First-principles data

Task: estimate the DD-RSH-CAM with spin-orbit coupling result for LiInS2 (lithium indium disulfide) [Pna21, No. 33].
Answer: theoretical DD-RSH-CAM minimum direct gap minus fundamental gap 0.00 eV

Q: What does r2SCAN+rVV10 give for Hg2SnSe4 [Pmn21, No. 31]?
A: The volumetric mass density is 6.94 g/cm3 and the cohesive energy E_c is 2.56 eV/atom.
In experiments on Hg2SnSe4 (thiogallate (defect chalcopyrite), I-4), the density is 7.03 g/cm³ (directly measured density).

Q: What does r²SCAN give for LiEuO2 [P21/c, No. 14]?
A: The maximum local magnetic moment is 5.94 μB, the J_s is 1.27 T and the ferromagnetic stabilization energy relative to the lowest competing magnetic order is 6 meV per magnetic atom.

Q: What does r²SCAN give for Zr2Co17 [R-3m]?
A: The volumetric mass density is 8.59 g/cm3, the cohesive energy E_c is 4.90 eV/atom and the D(E_F) is 0.76 per eV per atom.

Q: What does MACE-MPA-0 (machine-learned potential) give for VTaO4 [I-4m2, No. 119]?
A: The min. optical phonon freq. at Γ (imag. as negative) is 64.30 cm⁻¹.

Q: What does GGA-PBEsol give for B2NP [P-4m2, No. 115] (+1.5% uniaxial deformation along [001])?
A: The transverse acoustic velocity v_T in polycrystalline form is 8.146 km s⁻¹ and the Debye temperature from elastic wave velocities is 1295 K.

Task: estimate the HSEsol result for LiAlS2 (lithium aluminum disulfide) [P-4m2, No. 115].
Answer: theoretical E_g^dir 4.26 eV and volumetric mass density 2.13 g/cm3

Q: What does GGA-PBEsol give for HfB2 (hafnium diboride) [P6/mmm, No. 191] (in the TiB2 lattice)?
A: The density of electronic states g(E) within roughly 0.2 eV on either side of the Fermi level is 0.091 states/eV per atom, the ħω_p (directional average) is 4.941 eV, the free-carrier plasma energy in the ab plane is 5.122 eV, the orientationally averaged ρλ figure of merit is 20.46 10⁻¹⁶ Ω m², the product of resistivity and electron mean free path in the ab plane is 18.60 10⁻¹⁶ Ω m² and the ρλ along the c-axis is 25.56 10⁻¹⁶ Ω m².